Computed values

According to DFT (r2SCAN), orthorhombic Sc3Sb2S in Immm, #71 (constrained to the Sc3As2S lattice) has a frequency of the lowest Γ-point optical mode (negative values denote imaginary frequencies) of 62.77 cm-1.

According to GFN1-xTB (tight binding), tetragonal B4P2NSb in P-4m2, #115 has a frequency of the lowest Γ-point optical mode (negative values denote imaginary frequencies) of 15.01 cm-1.

At the DFT (PBEsol) level, orthorhombic W2Nb in Cmmm, #65 shows a frequency of the lowest Γ-point optical mode (negative values denote imaginary frequencies) of 121.5 cm-1.

At the PET-MAD-S 1.6 (machine-learned potential) level, tetragonal Y2La4Pd3Pt3 in I4/mmm, #139 shows a frequency of the lowest Γ-point optical mode (negative values denote imaginary frequencies) of 26.08 cm-1.

At the DFT (r2SCAN) level, tetragonal CoNiAg4 in P4/mmm, #123 shows a frequency of the lowest Γ-point optical mode (negative values denote imaginary frequencies) of 59.87 cm-1.

At the PET-MAD-S 1.6 (machine-learned potential) level, SrAgSi3 in I4mm (-1.2% biaxial strain in the (110) plane) shows a frequency of the lowest Γ-point optical mode (negative values denote imaginary frequencies) of 93.37 cm-1.

According to MACE-MPA-0+D3(BJ) (machine-learned potential), rhombohedral As4Se3 in R-3m, #166 (external pressure of 1.5 GPa) has a frequency of the lowest Γ-point optical mode (negative values denote imaginary frequencies) of 54.70 cm-1.

At the DFT (PBEsol) level, NbNi5 in F-43m (at 6 GPa) shows a frequency of the lowest Γ-point optical mode (negative values denote imaginary frequencies) of 99.73 cm-1.

According to SevenNet-l3i5 (machine-learned potential), trigonal SrScZn2Ga2 in P-3m1, #164 has a frequency of the lowest Γ-point optical mode (negative values denote imaginary frequencies) of 78.94 cm-1.

At the DFT (PBEsol) level, monoclinic HfTi5Mo2Ga4 in C2/m, #12 (+2.4% biaxial strain parallel to (001), zero out-of-plane strain) shows a frequency of the lowest Γ-point optical mode (negative values denote imaginary frequencies) of 81.00 cm-1.

At the DFT (r2SCAN) level, tetragonal CaPdAlSi2 in I-4m2, #119 shows a frequency of the lowest Γ-point optical mode (negative values denote imaginary frequencies) of 93.76 cm-1.

According to DFT-LDA, orthorhombic Sr3SnO4 in Amm2, #38 has a frequency of the lowest Γ-point optical mode (negative values denote imaginary frequencies) of -196.5 cm-1.